Calculated properties

GeH3Cl (Cmc21) | rVV10 | unit cell volume (20 atoms): 309.3 Å³ | volume per atom: 15.47 Å³
Mg3Al2N4 (C2/c) | r2SCAN | unit cell volume (36 atoms): 388.4 Å³
BiTeCl (P3m1) | r2SCAN+rVV10 | unit cell volume: 98.94 Å³ | number of atoms in the cell: 3
LiScHfS4 (Imma) | r2SCAN | unit cell volume (Z = 4): 593.0 Å³
Mn2Pd4InSb (R-3m) | r2SCAN | unit cell volume (hexagonal axes): 393.4 Å³ | number of atoms in the cell: 24
AgAlS2 (P63/mmc) | r2SCAN | volume of the unit cell: 157.2 Å³ | number of atoms in the cell: 8
GeS (R3m) | PBE | cell volume (hexagonal axes, 6 atoms): 125.1 Å³ | volume per atom: 20.85 Å³
HfPdSi (P21/m) | PBEsol | unit cell volume (18 atoms): 284.0 Å³ | volume per atom: 15.78 Å³